DFT results

Within HSE06, ZrCu3S4 (space group No. 121) is found to have a volume of the unit cell of 315.5 Å³ and a number of atoms in the cell of 16. Within PET-OMat-S (machine-learned potential), NaAgZnSiTe4 (space group I-4) is found to have a unit-cell volume (Z = 2) of 516.9 Å³ and a volume per atom of 32.30 Å³. Cs4KF5 (space group I4) was studied in PBEsol, where its cell volume (20 atoms) equals 497.9 Å³. lanthanum calcium oxyborate (space group No. 8) was studied in rVV10, where its volume of the unit cell (Z = 2) equals 472.7 Å³ and its volume per atom equals 13.13 Å³. Within PBEsol, AgAuIn2 (space group No. 38) is found to have a cell volume V of 163.3 Å³, a number of formula units Z of 2 and a volume per atom of 20.41 Å³. Within PBE0, Tl2OsO6 (space group No. 136) is found to have a unit cell volume (Z = 2) of 237.1 Å³. BiSbTe3 (space group No. 8) was studied in PBE+D3(BJ), where its unit-cell volume (Z = 4) equals 632.3 Å³ and its volume per atom equals 31.62 Å³. Within r²SCAN+rVV10, C10H6Te2 (space group No. 2) is found to have a cell volume of 450.0 Å³ and a number of atoms in the cell of 36.